Calculated properties

1. orthorhombic Sc7Ge2Te2 (space group Imm2): r2SCAN total spin moment 0.00 μB per formula unit
2. LiMnAs2O7 (space group P1): r²SCAN+U total spin moment 0.00 μB per formula unit
3. orthorhombic FeCo2Pt6 (space group Fmmm): r2SCAN total spin moment 9.23 μB per formula unit
4. SrRuO3 (space group I4/mcm): PBEsol total spin moment 1.58 μB per formula unit
5. orthorhombic V5Ge4 (space group P212121): r2SCAN total spin moment 0.00 μB per formula unit
6. orthorhombic LuB2C (space group Pbam): PBE total spin moment 0.00 μB per formula unit
7. rhombohedral CoIrPt2 (space group R3m): r2SCAN total spin moment 0.00 μB per formula unit
8. trigonal germanium disulfide (space group P-3): r²SCAN+D4 total spin moment 0.00 μB per formula unit
9. Zr2Fe2GeSi (space group Pmma): r2SCAN total spin moment 4.93 μB per formula unit
10. rhombohedral Mn3Fe3O8 (space group R-3m): PBE (remark: not the ground state) total spin moment 25.14 μB per formula unit
11. α-titanium trichloride (space group R-3): HSEsol total spin moment 1.0 μB per formula unit
12. tetragonal La3RuN5 (space group P4/ncc): r²SCAN+rVV10 total spin moment 0.00 μB per formula unit
13. Ag4Cu2Ni3 (space group Cm): r2SCAN (remark: another spin order may be lower) total spin moment 0.95 μB per formula unit
14. tetragonal Na2WF6 (space group P42/mnm): r²SCAN+U total spin moment 2.00 μB per formula unit
15. tetragonal Mg3TiAu12 (space group P4/mmm): r2SCAN total spin moment 0.00 μB per formula unit
16. monoclinic Sc27Os9C34 (space group Cm): r²SCAN+rVV10 total spin moment 0.00 μB per formula unit